Simulation summary

Formula  Symmetry  Method  Remark  Total magnetic moment [μB/formula unit]
Fe<sub>2</sub>S<sub>3</sub>  P-31c  r²SCAN  another spin order may be lower  2.06
ZrNi<sub>2</sub>  Fd-3m  r²SCAN  -  0.00
SrOs<sub>2</sub>B<sub>2</sub>  I4/mmm  r²SCAN  -  0.00
VHf<sub>2</sub>SSe<sub>5</sub>  Cm  v2-sregTM  another spin order may be lower  1.15
SrMgI<sub>4</sub>  P2/m  HSE06+D3  -  0.00
TiAu2Al  P4/mmm  HSE06  -  1.11
L10 NiPt  -  rSCAN  -  1.27
NaSr<sub>2</sub>CrF<sub>8</sub>  P2<sub>1</sub>/c  r2SCAN+U  -  3.0
MoFe<sub>4</sub>Rh  F-43m  r²SCAN  doubtful  9.12
Ba<sub>2</sub>Pt<sub>2</sub>Cd  Immm  PBE  -  0.00
GdBi<sub>11</sub>Ge<sub>12</sub>Te<sub>36</sub>  P321  r2SCAN+rVV10  the magnetic order is undecided  7.00
Tb<sub>2</sub>Au<sub>2</sub>Zn<sub>15</sub>  R-3m  r²SCAN  4f moments left out  0.00
Ba15Cu32GeO32  I-4m2  r²SCAN  -  0.00
NiMnF6  Fm-3m  r2SCAN+U  -  5.00
Co<sub>7</sub>Ag  Fm-3m  r²SCAN  another spin order may be lower  13.16
Li<sub>3</sub>CuTa<sub>8</sub>O<sub>22</sub>  R3  r2SCANh  -  0.00
Y2CH2  P-3m1  r²SCAN  -  0.00
BeWO<sub>4</sub>  P-43m  r2SCAN+U  -  0.00
VPtSSe<sub>3</sub>  Pm  LDA  another spin order may be lower  0.87
Ni<sub>3</sub>Pt  I4/mmm  r²SCAN  -  2.79
LiTl2RuCl6  P-3m1, No. 164  r2SCAN+rVV10  -  0.00
Fe<sub>3</sub>Pd<sub>5</sub>  Cmmm  r²SCAN  -  11.55
ScAlF<sub>6</sub>  R-3  r²SCAN  -  0.00
Dy<sub>2</sub>CuAu  Fm-3m  r2SCAN+SOC  another spin order may be lower  9.60